First-principles data

[r2SCAN+rVV10] C12H26N8O10Pt in P-1: bulk modulus = 17 GPa
[HSE06] L12 FePd3 in Pm-3m, +4.5% biaxial strain in the (110) plane, other dimensions held: net moment = 1.14 μB per atom [experiment: unstrained FePd3 (Cu3Au type, Pm-3m): saturation moment per atom 1 μB (approximate value)]
[r2SCAN+rVV10 with HSE06 band edges] TlAgTe in Pnma, Fe replacing Ag: zero phonon line (hole capture at charge 0) = 0.82 eV, relaxation energy (hole capture at charge 0) = 0.13 eV, emission peak if radiative (hole capture at charge 0) = 0.69 eV, emission width at 300 K (hole capture at charge 0) = 0.20 eV
[HSE06+SOC] Sr2PdF6 in Cmce, electron carriers (remark: The electrons are so heavy that they may hop rather than move in bands, which the calculation assumes): Seebeck coefficient at 900 K (doping 1e+18 per cm³) = -828 μV/K, Seebeck coefficient at 900 K (doping 1e+19 per cm³) = -629 μV/K, Seebeck coefficient at 900 K (doping 1e+20 per cm³) = -430 μV/K, Seebeck coefficient at 900 K (doping 1e+21 per cm³) = -226 μV/K
[MN15-L] Cr5Pb in Cmmm: density of states within about 0.2 eV of the Fermi level = 0.568 states/eV per atom
[r²SCAN] wurtzite MgS in P63mc: density = 2.06 g/cm³, energy above competing phases = 23 meV/atom, cohesive energy = 3.99 eV/atom [experiment: MgS (Fm-3m): cohesive energy 185 kcal/mol (298 K); MgS (cubic, Fm-3m): density 2.68 g/cm³ (theoretical density)]
[PBEsol] NbIr in Pmma, Zr replacing Nb (site 1 of 2), 1-in-12 replacement: density of states within about 0.4 eV of the Fermi level = 0.862 states/eV per atom
[r2SCAN shifted to the HSE06 gap] Ba2InNbO6 (barium indium niobate) in P4/mmm: theoretical onset above band gap = 2.64 eV, onset of direct absorption at 10 per μm = 4.60 eV, direct absorption at 589 nm = 0.00 per μm, efficiency of an ideal solar cell 0.5 μm thick by direct absorption = 0.2 %
[r²SCAN] LaPt2–CdTe(001) interface: interface energy = -0.04 J/m²
[r2SCAN+rVV10] Nb2PdSe2S4 in C2/m, temp. 600 K: frequency below which heat is carried (50%) = 53 cm-1, frequency below which heat is carried (90%) = 147 cm-1
[r²SCAN] Ca6ZrS8 in Fm-3m, temp. 600 K: frequency below which heat is carried in 100 nm grains (50%) = 82 cm-1, frequency below which heat is carried in 100 nm grains (90%) = 208 cm-1
[mBEEF] HfRu6Sn in P4/mmm: energy of formation = 0.02 eV per atom
[r²SCAN] K2MgNp3O12 in C2/m: electron mass (along b) = 20 m_e
[r2SCAN+U] Cu3B6O12·H2O in Fdd2: nearest neighbours (H–O) = 0.96 Å, nearest neighbours (B–O) = 1.46 Å, nearest neighbours (Cu–O) = 1.91 Å
[r2SCAN+rVV10, against HSE06's band edges] SiSeS in P21/c, Zn on Si's site: defect's donor level, below the conduction-band bottom = 3.27 eV
[r²SCAN] Ta5V5Si6 in Amm2: volume = 14.3 Å³ per atom
[PBEsol] Hg2Zn3Se3Te2 in R3m, (11-20) surface plane, 8.5 Å thin film: surface electron affinity = 4.20 eV
[r2SCAN+rVV10] K2CaZnP2 in Ibam: energy above hull = 52 meV/atom, cohesive energy = 2.87 eV/atom, density = 2.60 g/cm³
[r²SCAN] Sc3Ru2Ga in P4/mmm: bulk modulus = 124 GPa
[r²SCAN] LaRu2IrB2 in Cmmm: shear modulus = 119 GPa, Young's modulus = 304 GPa, Poisson ratio = 0.28, density = 11.3 g/cm³, hydrostatic bulk modulus = 232 GPa, universal anisotropy index = 0.12
[r²SCAN] CaGa2O4 (monocalcium gallate) in Fd-3m, temp. 300 K: lattice thermal conductivity = 6.5 W/(m K), isotopically pure lattice thermal conductivity = 6.5 W/(m K), lattice thermal conductivity in 100 nm grains = 4.5 W/(m K), lattice thermal diffusivity = 2.3 mm²/s, isochoric heat capacity = 2.76 MJ/(m³ K), heat capacity weighted anharmonic linewidth percent of frequency = 4.8
[r²SCAN] GdPtAs in P63/mmc: nearest neighbours (Pt–As) = 2.49 Å, nearest neighbours (Gd–Pt) = 3.07 Å, nearest neighbours (Gd–As) = 3.08 Å
[r²SCAN] Pd2SnBi in Pbcm: states at the Fermi level = 0.47 per eV per atom
[r²SCAN] Hf5Ge3 in P63/mcm: density = 12.20 g/cm³, energy above competing phases = 7 meV/atom, cohesive energy = 6.22 eV/atom, states at Fermi level = 0.37 per eV per atom